Task: estimate the PBEsol result for Ga3AlP3N in Amm2.
Answer: formation energy -0.4 eV per atom